orthorhombic NiAsTe (Pmn2_1) was studied in r²SCAN, where its real part of the dielectric function at 633 nm equals 3.9 and its optical dielectric constant (imaginary part, 633 nm) equals 27.
Within r²SCAN, filled skutterudite LaFe4P12 is found to have a real part of the dielectric function at 633 nm of 28 and an optical dielectric constant (imaginary part, 633 nm) of 7.7.
Within r²SCAN, rhombohedral La3Ni7Pd2 (R-3m) is found to have a real part of the dielectric function at 633 nm of 2.2 and an optical dielectric constant (imaginary part, 633 nm) of 25.
tetragonal CaMg3Pd4 (P4/mmm) was studied in r²SCAN, where its real part of the dielectric function at 633 nm equals -8.2 and its optical dielectric constant (imaginary part, 633 nm) equals 9.6.
tetragonal NbPd15Zn4 (P4/mmm) was studied in r²SCAN, where its real part of the dielectric function at 633 nm equals -7.3 and its optical dielectric constant (imaginary part, 633 nm) equals 25.
Within r²SCAN, Ni7GaSb2As2 (I4/mmm) is found to have a real part of the dielectric function at 633 nm of -8.6 and an optical dielectric constant (imaginary part, 633 nm) of 20.
Within r²SCAN, Pd3Ga7 (Im-3m) is found to have a real part of the dielectric function at 633 nm of -11 and an optical dielectric constant (imaginary part, 633 nm) of 29.
orthorhombic NdIrGe2 (Immm) was studied in r²SCAN, where its real part of the dielectric function at 633 nm equals 6.7 and its optical dielectric constant (imaginary part, 633 nm) equals 15.
tetragonal Sc5Ir4Al (P4/mmm) was studied in r²SCAN, where its real part of the dielectric function at 633 nm equals -6.8 and its optical dielectric constant (imaginary part, 633 nm) equals 17.
Within r²SCAN, tetragonal Ru2SiB2 (I4/mmm) is found to have a real part of the dielectric function at 633 nm of 17 and an optical dielectric constant (imaginary part, 633 nm) of 9.1.
tetragonal Sc2MgCBi (P4/mmm) was studied in r²SCAN, where its real part of the dielectric function at 633 nm equals 9.9 and its optical dielectric constant (imaginary part, 633 nm) equals 13.
Within r²SCAN, tetragonal LaScTaIr2 (I-4m2) is found to have a real part of the dielectric function at 633 nm of -1.1 and an optical dielectric constant (imaginary part, 633 nm) of 24.
tetragonal Cu4Zn (I4/m) was studied in r²SCAN, where its real part of the dielectric function at 633 nm equals -14 and its optical dielectric constant (imaginary part, 633 nm) equals 2.4.
orthorhombic Cu4Ge (Imma) was studied in r²SCAN, where its real part of the dielectric function at 633 nm equals -13 and its optical dielectric constant (imaginary part, 633 nm) equals 16.
Ca2In5Bi (Pbam) was studied in r²SCAN, where its real part of the dielectric function at 633 nm equals -22 and its optical dielectric constant (imaginary part, 633 nm) equals 16.
Within r²SCAN, hexagonal Dy5Si3B (P6_3/mcm) is found to have a real part of the dielectric function at 633 nm of 3.3 and an optical dielectric constant (imaginary part, 633 nm) of 15.
Within r²SCAN, SrAlSi (I41md) is found to have a real part of the dielectric function at 633 nm of 4.4 and an optical dielectric constant (imaginary part, 633 nm) of 11.
Within r2SCAN+rVV10, monoclinic Sr2LaZn2As4 (C2/m) is found to have a real part of the dielectric function at 633 nm of 13 and an optical dielectric constant (imaginary part, 633 nm) of 4.0.
Within r²SCAN, hexagonal Zr4SnC3 (P6_3/mmc) is found to have a real part of the dielectric function at 633 nm of 2.5 and an optical dielectric constant (imaginary part, 633 nm) of 20.
BaNiCuZn (R3m) was studied in r²SCAN, where its real part of the dielectric function at 633 nm equals -6.2 and its optical dielectric constant (imaginary part, 633 nm) equals 13.
orthorhombic Zr4PtC2 (Cmcm) was studied in r²SCAN, where its real part of the dielectric function at 633 nm equals 0.19 and its optical dielectric constant (imaginary part, 633 nm) equals 14.
CrMn2Pt (P4/mmm) was studied in r²SCAN, where its real part of the dielectric function at 633 nm equals 4.3 and its optical dielectric constant (imaginary part, 633 nm) equals 31.
Within r²SCAN, tetragonal Y4AuAl3 (P4/mmm) is found to have a real part of the dielectric function at 633 nm of -3.2 and an optical dielectric constant (imaginary part, 633 nm) of 26.
Within r²SCAN, La3Al2Si4 (C2/m) is found to have a real part of the dielectric function at 633 nm of -5.7 and an optical dielectric constant (imaginary part, 633 nm) of 14.